Calculated properties

crystal	symmetry	system	functional	remark	result
Sn2Nb2O7	#12	hole carriers	r2SCAN+SOC	-	S (300 K, doping 1e+18 cm⁻³) 515 uV/K; S (300 K, doping 1e+19 cm⁻³) 319 uV/K; S (300 K, doping 1e+20 cm⁻³) 139 uV/K; S (300 K, doping 1e+21 cm⁻³) 39 uV/K
SrMg(SO4)2	R-3	at 600 K	r2SCAN	-	third- to second-order force ratio F3/F2 in percent at classical thermal displacements 17; 4ph percentage of the scattering rate of heat-carrying modes 27; percentage of lattice thermal conductivity from wave-like tunnelling 38
CaLa3O4Se3	Amm2	-	r2SCAN	-	hyperbolic bandwidth 1.01 eV; interband ε2 averaged over 800–2500 nm 5.9
Ca5Cr3O13	#1	-	r2SCAN+U shifted to the HSE06 gap	-	refractive index in the long-wavelength limit 2.16; ion-clamped dielectric constant 4.67; refractive index at a wavelength of 589 nm 2.00; long-wavelength birefringence 0.156; birefringence at a wavelength of 589 nm 0.117; direct absorption onset at α = 1 μm⁻¹ 1.26 eV
BaSr2Mg2As4	#12	-	r2SCAN	-	theoretical band-gap energy 0.00 eV
V4MoRu3	#47	-	r2SCAN	-	V 3d partial density of states at the Fermi level per eV per V atom 1.28; Mo 4d partial density of states at the Fermi level per eV per Mo atom 0.21; Ru 4d partial density of states at the Fermi level per eV per Ru atom 0.49
HfNb3Si2Ge2	Pm	+1.2% shear strain between [001] and [010]	MACE-MPA-0 (machine-learned potential)	-	E(ε) − E(0) 0.945 meV atom⁻¹; shear stress 1.532 GPa
ordered Zn0.5Cd0.5SiGeO5	#5	-	PBEsol	doubtful: the cell and its end members may not have kept one structure	ΔE_mix vs. C2/c CdSiGeO5 and C2/c ZnSiGeO5 27.46 meV atom⁻¹
Np2Rh2In	#127	-	r2SCAN	-	closest Np–Rh contact distance 2.81 angstrom; closest Rh–In contact distance 2.92 angstrom
quadruple perovskite DyCu3Fe4O12	#204	-	r2SCAN+U	4f levels left out	energy above the convex hull 24 meV atom⁻¹; mass per unit volume 6.40 g/cm^3; net non-4f magnetic moment 0.00 μB per formula unit
KGaW2O8	#164	-	HSE06	-	theoretical minimum direct energy gap 6.29 eV; theoretical Eg (with SOC) 6.27 eV; theoretical smallest direct gap including spin–orbit coupling (SOC) 6.27 eV
Zr2TiSnS2Se6	#8	m/n superlattice, m = 1, n = 1	r2SCAN+D3(BJ)	-	heat of formation -1.24 eV per atom
Hf3AlN2	#71	-	vdW-DF3-opt2	-	DOS within ~0.2 eV of EF 0.298 states/eV per atom
ordered Ba0.75Sr0.25C2O4	#1	-	r2SCAN	-	bulk elastic modulus 44 GPa
CaYS2	#194	-	r2SCAN	-	ε2 at 0.5 eV excluding the intraband (Drude) term 18; ε2 at 0.75 eV excluding the intraband (Drude) term 14; ε2 at 1 eV excluding the intraband (Drude) term 4.5; ε2 at 1.25 eV excluding the intraband (Drude) term 2.7; ε2 at 1.5 eV excluding the intraband (Drude) term 2.3; ε2 at 2 eV excluding the intraband (Drude) term 2.0
Ti3TaNi2	#123	-	r2SCAN	-	volume 14.8 Å³ per atom
L21-TiNi2Al	-	-	PBEsol	-	minimum optical phonon frequency ω_min at the Γ point (imaginary modes negative) 117.5 1/cm
Sr3CaSO3	#38	-	r2SCAN	-	hole effective mass mh* harmonically averaged over directions 0.825 m_0; maximum zone-centre phonon frequency ω_max of the modelled cell 396.2 1/cm
ordered Mg0.5Zn0.5PbAs2	#82	-	vdW-DF3-opt1	-	theoretical band-gap energy 0.00 eV
CdIn2SiAs4	#121	electrons in the conduction band	HSE06+SOC	-	S (900 K, doping 1e+18 cm⁻³) -297 uV/K; S (900 K, doping 1e+19 cm⁻³) -132 uV/K
BaAgScTe3	P21/m	(10-1) surface, ending in Ba over Te	r2SCAN+rVV10	-	outward relaxation of surface Ba atoms relative to the slab center -0.49 angstrom
Mg3WN4	Pmn21	Al on Mg's site, site 4b at 0.25 0.33 0.5	r2SCAN with HSE06 band edges	further charges may be stable	ZPL position for hole capture by a center of charge 0 3.74 eV; lattice reorganization energy λ (h⁺ capture, initial q = 0) 0.80 eV; ⟨ħω⟩ (h⁺ capture, initial q = 0) 81 meV; lower bound on the Huang–Rhys factor S for hole capture in charge state 0 9.9; classical activation energy for non-radiative capture of a hole by the defect with charge 0 2.70 eV; PL band maximum ħω_max for radiative capture of a VBM hole in charge state 0 2.94 eV
NiPd4Au6	#12	-	OFR2	the magnetic order is undecided	total magnetic moment per atom 0.00 μB per atom
CaFI	P4/nmm	-	LDA	-	heat of formation -3.13 eV per atom
V5Al	#65	-	r2SCAN	-	C11 254 GPa; C12 72.6 GPa; C13 119 GPa; C22 235 GPa; C23 102 GPa; C33 231 GPa
LiCdPS4	#82	-	PBEsol	-	volume 22.8 Å³ per atom
monoclinic ZrO2	P21/c	La on Zr's site next to Si on Zr's site	PBE0	the host may rearrange around La_Zr–Si_Zr(+1)	transition level ε(+1/0) measured from the VBM 0.90 eV
Y2SnAs	#63	-	r2SCAN+rVV10	-	heat of formation -1.33 eV per atom
Y6MoO12	#148	ε = +3% along [11-20], all other strain components zero	r2SCAN	-	minimum optical phonon frequency ω_min at the Γ point (imaginary modes negative) 88.33 1/cm; average high-frequency dielectric constant 4.434; directionally averaged long-wavelength refractive index 2.106
F-43m AlP(110) on Cmcm La3TaO7(001)	-	-	r2SCAN+rVV10	-	ideal work of separation (W_sep) 1.80 J m⁻²; closest atomic contact across the interface 1.81 angstrom; interface dipole barrier 2.25 eV
Ti4Mo2Zn3C3	C2/c	-	r2SCAN	-	number of 3d electrons per titanium atom in filled states 2.9; Ti 3d-band center vs. EF (occupied states) -2.25 eV; number of 4d electrons per molybdenum atom in filled states 5.3; Mo 4d-band center vs. EF (occupied states) -3.08 eV; number of 3d electrons per zinc atom in filled states 9.9; Zn 3d-band center vs. EF (occupied states) -6.89 eV
Cs2ZrGe3O9	P63/m	-	HSE06	-	theoretical band-gap energy 5.65 eV